Simulation summary

| Formula | Symmetry | Theory | Result |
|---|---|---|---|
| barium zincate | P3121, No. 152 | r²SCAN | Kurtz–Perry effective second-harmonic generation coefficient dKP 3.24 pm/V; largest nonlinear optical coefficient d with fundamental and second harmonic polarised in the same direction 4.69 pm/V; Miller's delta 0.136 pm/V |
| LaGaOSe2 | Pca21 | r²SCAN | Kurtz–Perry effective second-harmonic generation coefficient dKP 7.21 pm/V; largest nonlinear optical coefficient d with fundamental and second harmonic polarised in the same direction 16.9 pm/V; Miller's delta 0.048 pm/V |
| ordered GeSe0.5S0.5 | R3m, No. 160 | r²SCAN | Kurtz–Perry effective second-harmonic generation coefficient dKP 45.5 pm/V; largest nonlinear optical coefficient d with fundamental and second harmonic polarised in the same direction 88.7 pm/V; Miller's delta 0.114 pm/V |
| Mg3HgTe4 | P-43m | r²SCAN | Kurtz–Perry effective second-harmonic generation coefficient dKP 30.6 pm/V; largest nonlinear optical coefficient d with fundamental and second harmonic polarised in the same direction 41.8 pm/V; refractive index 2.508; Miller's delta 0.207 pm/V |